Q: What does DFT-r2SCAN give for ordered Ba0.2Sr0.4Ca0.4O (space group C2/m)?
A: The softest optical mode frequency at q = 0 (negative if unstable) is 72.35 cm-1, the average electronic part of the relative permittivity is 3.641 and the directionally averaged long-wavelength refractive index is 1.908.

Task: estimate the r2SCAN+D3(BJ) result for C7H9N (space group C2/c).
Answer: softest optical mode frequency at q = 0 (negative if unstable) 33.12 cm-1

Q: What does DFT-r2SCAN give for strontium zinc oxide (space group R-3m) (at 12 GPa)?
A: The softest optical mode frequency at q = 0 (negative if unstable) is 107.9 cm-1.

Q: What does MACE-MPA-0 (machine-learned potential) give for Co2TiP2 (space group I4/mmm)?
A: The softest optical mode frequency at q = 0 (negative if unstable) is 87.37 cm-1.

Q: What does DFT-HSE06 give for ordered MgAs0.5P3.5 (space group P1) (+2% biaxial strain in the (001) plane)?
A: The softest optical mode frequency at q = 0 (negative if unstable) is 95.73 cm-1.

Q: What does GFN1-xTB (tight binding) give for ordered AlAs0.75Sb0.25 (space group Pmm2)?
A: The softest optical mode frequency at q = 0 (negative if unstable) is -29.06 cm-1.

Q: What does DFT-PBEsol give for columbite-type stannic oxide?
A: The softest optical mode frequency at q = 0 (negative if unstable) is 135.7 cm-1, the Tr(κL)/3 at 300 K is 22.83 W m-1 K-1 and the isotopically pure lattice thermal conductivity κ_pure at 300 K, averaged over x, y and z is 23.57 W m-1 K-1.
In experiments on SnO2 (P42/mnm), the thermal conductivity is 30.4 W/(m K) (328 K).

Task: estimate the PET-OMAD-S (machine-learned potential) result for ordered CdCuAs0.75P0.25 (space group I4mm).
Answer: softest optical mode frequency at q = 0 (negative if unstable) 13.83 cm-1

Q: What does DFT-r2SCAN give for PdLa2Si3 (space group Pmm2) (+3% biaxial strain in the (001) plane)?
A: The softest optical mode frequency at q = 0 (negative if unstable) is 80.99 cm-1.

Task: estimate the DFT-HSE06 result for PbCd2S2Te (space group I-4m2).
Answer: softest optical mode frequency at q = 0 (negative if unstable) 23.09 cm-1

Task: estimate the DFT-PBEsol result for NbMoB2 (space group Amm2).
Answer: softest optical mode frequency at q = 0 (negative if unstable) 212.8 cm-1, electron-phonon coupling parameter 0.469 and electron mean free path at 300 K 7.714 nm

Task: estimate the DFT-r2SCAN result for Mo2VHf2 (space group R-3m) (+1.2% uniaxial strain along [11-20]).
Answer: softest optical mode frequency at q = 0 (negative if unstable) 119.9 cm-1